CdBaAsF (space group P4/nmm, no. 129) by HSE06 + spin-orbit coupling -> undoped Seebeck coefficient (a, 900 K) -325 μV/K, undoped Seebeck coefficient (c, 900 K) -957 μV/K
In2Ca3P4 (space group Pnnm, no. 58) by r²SCAN + spin-orbit coupling -> undoped Seebeck coefficient (a, 600 K) 761 μV/K, undoped Seebeck coefficient (a, 900 K) 492 μV/K, undoped Seebeck coefficient (b, 600 K) 445 μV/K, undoped Seebeck coefficient (b, 900 K) 276 μV/K, undoped Seebeck coefficient (c, 600 K) -792 μV/K, undoped Seebeck coefficient (c, 900 K) -537 μV/K